Computed values

[r2SCAN+rVV10 with HSE06 band edges] Mo(110)/SnSe(010) [Cmcm] stack (remark: this method failed a lab check: a barrier's change between two metals on one substrate): electron barrier = 0.45 eV, hole barrier = 0.04 eV
[r2SCAN+rVV10 with HSE06 band edges] I4/mmm TaNi2(112) on C2/m Al2O3(100) (remark: this method failed a lab check: a barrier's change between two metals on one substrate): electron barrier = 1.97 eV, hole barrier = 4.67 eV
[r2SCAN with HSE06 band edges] YNi5 on 4H-SiC(000-1) (remark: this method failed its lab check): electron barrier = 1.14 eV, hole barrier = 1.99 eV
[r2SCAN with HSE06 band edges] film of RhPb on ZnO(000-1) (remark: this method failed its lab check): electron barrier = 0.16 eV, hole barrier = 2.34 eV
[r2SCAN+rVV10 with HSE06 band edges] YSb(100)/GeSe(100) stack (remark: this method failed a lab check: a barrier's change between two metals on one substrate): electron barrier = 0.82 eV, hole barrier = 0.52 eV
[r2SCAN+rVV10 with HSE06 band edges] HoTe(100)/CaS(100) stack (remark: this method failed a lab check: a barrier's change between two metals on one substrate; 4f levels left out): electron barrier = 0.902 eV, hole barrier = 2.49 eV
[r2SCAN with hybrid band edges] amorphous Nd2Ti2O7 on monolayer WSe2 (remark: a learned potential made the glass; this method failed its lab check; 4f levels left out): electron barrier = 1.732 eV, hole barrier = 1.704 eV
[r2SCAN+rVV10 with HSE06 band edges] orthorhombic perovskite-type CaSnO3(001)/Sb(0001) interface: electron barrier = 0.82 eV